{"compound": "YB12H12", "space_group": "C2/c", "method": "DFT (r2SCAN)", "effective mass of electrons [m0]": 1.50}
{"compound": "Ga3AlP3Sb", "space_group": "R3m, #160", "method": "SG4", "effective mass of electrons [m0]": 0.14}
{"compound": "Cs2KInI4", "space_group": "P2/m, #10", "method": "r2SCAN+rVV10", "effective mass of electrons [m0]": 0.61}
{"compound": "Ba4Sb6O19", "space_group": "I23", "method": "DFT (r2SCAN)", "effective mass of electrons [m0]": 0.40}
{"compound": "Na3UO4", "space_group": "P2/c", "method": "r2SCAN+U", "effective mass of electrons [m0]": 12.00}
{"compound": "Cs3AcTa2O8", "space_group": "P-3m1, #164", "method": "DFT (r2SCAN)", "effective mass of electrons [m0]": 0.46}
{"compound": "CdGe2Br6", "space_group": "C2/m, #12", "system": "on the lattice of PbGe2Br6", "method": "rev-vdW-DF2", "effective mass of electrons [m0]": 0.53}
{"compound": "C12H10Cl2N6O8", "space_group": "P-1", "method": "r2SCAN+rVV10", "effective mass of electrons [m0]": 4.20}
{"compound": "Ga2Se2S3", "space_group": "Cm, #8", "method": "DFT (r2SCAN)", "remark": "doubtful", "effective mass of electrons [m0]": 0.71}
{"compound": "BaTa2As2O11", "space_group": "R-3m, #166", "method": "DFT-PBEsol", "effective mass of electrons [m0]": 0.61}
{"compound": "Tl2CdBr2F2", "space_group": "I4/mmm, #139", "method": "r2SCAN+rVV10", "effective mass of electrons [m0]": 0.40}
{"compound": "Al6MoO12", "space_group": "R-3, #148", "method": "MS1", "remark": "doubtful", "effective mass of electrons [m0]": 6.55}